Simulation summary

## Pt4PdMnAs (P4/mmm, #123)
r2SCAN meta-GGA results
Fermi-level DOS including spin-orbit effects: 0.34 per eV per atom

## orthorhombic CaF2, lithium atom occupying a calcium lattice site, in the growth that favours it most
r2SCAN with HSE06 band edges results
E_form at the VBM (q = +1): 1.56 eV
E_form at the VBM (q = 0): 2.15 eV
E_form at the VBM (q = -1): 3.38 eV

## MgCu2SiSeS3 (Cm, #8), at 300 K
r2SCAN meta-GGA results
κ_L ∥ a (within one 100 nm grain): 2.4 W/m-K
lattice contribution to the thermal conductivity along b within one grain of size 100 nm: 2.9 W/m-K
phonon thermal conductivity in the c direction inside one 100 nm grain: 2.3 W/m-K

## CrFeF6 (R-3, #148), at 300 K
r2SCAN+U results
phononic part of the thermal conductivity: 10 W/m-K
lattice contribution to thermal conductivity in the isotopically pure limit: 10 W/m-K
lattice thermal conductivity at a crystallite size of 100 nm: 7.6 W/m-K
lattice thermal diffusivity: 3.7 mm²/s
volumetric heat capacity at constant volume: 2.78 MJ/(m³ K)
anharmonic phonon line width in % of frequency (heat-capacity-weighted average): 1.8

## CaO2 (Pna2_1, #33), -3% biaxial strain in the (001) plane, other dimensions held
BLYP results
calculated minimum direct band gap: 3.237 eV

## Ba2Ca2As2O (I4/mmm)
WC results
direction-averaged hole mass m_h (harmonic mean): 0.226 m0

## orthorhombic Ca2Si, sodium atom occupying a calcium lattice site, site 4c at 0.02 0.25 0.18, in the growth that favours it most
r2SCAN with HSE06 band edges results
defect formation energy with E_F halfway between the VBM and CBM: 0.52 eV

## Bi2TeSI2 (Pm, #6)
r2SCAN+rVV10 results
CBM effective mass: 0.33 m0

## CuNiZr4 (Cmmm, #65)
DFT (PBEsol) results
B_0: 124 GPa

## Sr3CoTi2O9 (P-3m1)
r2SCAN+U results
E above hull: 24 meV/atom
mass density: 5.42 g/cm3

## Mg2PbSe2Te (Immm, #71), +1.5% uniaxial strain along [001]
r2SCAN meta-GGA results
direction-averaged hole mass m_h (harmonic mean): 0.150 m0
E_strain: 1.571 meV/atom
uniaxial tensile stress (negative in compression): 1.302 GPa

## InPt7Si2 (I4/mmm, #139)
r2SCAN meta-GGA results
density of states at the Fermi level: 0.28 per eV per atom

## ZnGeSb (P-3m1, #164)
r2SCAN+SOC results
ΔH_f: 0.07 eV/atom

## FeSbO2F2 (C2/c), at 600 K
r2SCAN+U results
ω at 50% κ_ph accumulation (100 nm grains): 76 cm^-1
ω at 90% κ_ph accumulation (100 nm grains): 320 cm^-1

## La2Ni4Ga3Ge (P-4m2)
r2SCAN meta-GGA results
Ge NQCC (absolute value): 33.2 MHz
highest Ge NQR frequency: 5.53 MHz

## Si59N36B5 glass (ρ = 2.596 g/cm³)
r2SCAN+rVV10 results
remark: a learned potential made the glass; this method failed its lab check; its conductivities tend to be low
thermal conductivity at 600 K from Allen-Feldman theory: 1.05 W/m-K

## MgHgS2 (R3m)
DFT-LDA results
ΔH_f: -0.90 eV/atom

## Co2NaF6 (C2/m, #12)
r2SCAN+U shifted to the HSE06 gap results
photon energy at which the direct absorption coefficient reaches 10 μm⁻¹: 0.47 eV

## MnBa5N5 (C2/m, #12)
HSE06 hybrid DFT results
magnitude of the largest Mn magnetic moment within atomic spheres: 0.93 Bohr magnetons

## Pb2NbO2(SeO3)2Cl (P21)
r2SCAN meta-GGA results
electron occupation of the 4p subshell per selenium atom: 2.1
DOS-weighted average of E − E_VBM over occupied Se 4p states: -4.84 eV
electron occupation of the 3p subshell per chlorine atom: 5.5
DOS-weighted average of E − E_VBM over occupied Cl 3p states: -1.49 eV
electron occupation of the 2p subshell per oxygen atom: 4.8
DOS-weighted average of E − E_VBM over occupied O 2p states: -2.69 eV

## C8H9NOS (P-1, #2)
HSE06+D3 results
remark: doubtful
direction-averaged hole mass m_h (harmonic mean): 2.854 m0

## Ir3Te4 (R-3m, #166), +1.6% biaxial strain in the (11-20) plane
r2SCAN meta-GGA results
c-axis lattice parameter: 37.07 Å
mass density: 10.60 g/cm3
mean nearest-neighbour distance: 2.627 Å
smallest first-neighbour distance of tellurium: 2.667 Å
longest Te–neighbour distance in the first coordination sphere: 2.714 Å
out-of-plane strain normal to (11-20): -1.318 %

## C12H7BrCl2O3S (P-1, #2)
r2SCAN+rVV10 results
valence-band separation E_v1 − E_v2: 0.08 eV

## GaCo2 (I4/mmm, #139)
r2SCAN with spin–orbit coupling results
μ_orb of Co (spins ∥ a): 0.060 Bohr magnetons

## ZnPt4MgSb (P4/mmm, #123)
PET-OMat-S (machine-learned potential) results
lowest zone-center optical phonon frequency (negative if imaginary): 66.45 cm^-1

## HfAg6F12 (R-3, #148)
HSE06 hybrid DFT results
calculated bandgap E_g for a single spin orientation: 3.79 eV

## Ga2Te2Se (Cc, #9), at 600 K
r2SCAN+rVV10 results
lattice thermal conductivity along the a axis: 0.96 W/m-K
κ_L,b: 0.80 W/m-K
lattice thermal conductivity along the c axis: 1.4 W/m-K

## Na2KCsI4 (P2/m, #10)
r2SCAN+rVV10 results
effective mass of electrons at an angle of 6° to the normal of the ab plane: 0.32 m0
electron effective mass perpendicular to that direction: 0.34 m0

## Cs2NaCaF6 (Fm-3m)
r2SCAN meta-GGA results
unscreened Drude plasma energy: 0.94 eV
energy of the lowest plasmon mode: 1.04 eV
width Δ(ħω) of the transparency band above the plasmon: 8.78 eV
solar absorptance at zero transmittance: 90 %
T_lum (film thickness 10 nm): 100 %
average interband ε₂ between 800 and 2500 nm: 0.51

## Pd2MnIn (Fm-3m), (100) surface, ending in half a plane of MnIn over 2 Pd
r2SCAN meta-GGA results
vertical relaxation of surface manganese (negative towards the centre of the slab): -0.22 Å
vertical relaxation of surface indium (negative towards the centre of the slab): -0.14 Å

## ilmenite-type ZnGeO3, at 600 K
r2SCAN meta-GGA results
lattice thermal conductivity along the a axis: 5.2 W/m-K
κ_L,b: 5.2 W/m-K
lattice thermal conductivity along the c axis: 3.5 W/m-K

## VTiO3 (R-3, #148), at 600 K
r2SCAN+U results
ω at 50% κ_ph accumulation (100 nm grains): 118 cm^-1
ω at 90% κ_ph accumulation (100 nm grains): 274 cm^-1